Computed values

## α-As
DFT-PBE results
volume of the conventional unit cell (hexagonal axes): 135.0 Å³
number of atoms in the cell: 6

## MgNi3Si2 in Imm2
DFT-PBEsol results
volume of the conventional unit cell (Z = 4): 307.7 Å³
volume per atom: 12.82 Å³

## ordered Mg₀.₂₅Cd₀.₇₅Se₀.₂₅S₀.₇₅ in No. 160
r²SCAN+D3(BJ)-ATM results
unit cell volume (hexagonal axes, 24 atoms): 604.8 Å³
volume per atom: 25.20 Å³

## ZrTiGe in No. 129
rev-vdW-DF2 results
cell volume V (Z = 2): 109.3 Å³

## In₄SbAs₃ in No. 215
GFN1-xTB (tight binding) results
volume of the unit cell: 237.9 Å³
number of formula units Z: 1

## Mg8Pt4Pd2LiZn in P2/m
PET-MAD-S 1.6 (machine-learned potential) results
unit cell volume (Z = 1): 253.1 Å³

## CrFeAl in No. 129
DFT-r2SCAN results
unit cell volume: 77.34 Å³
number of atoms in the cell: 6
volume per atom: 12.89 Å³

## PtNiRu₂ in No. 123
DFT-r2SCAN results
unit cell volume: 53.17 Å³
number of atoms in the cell: 4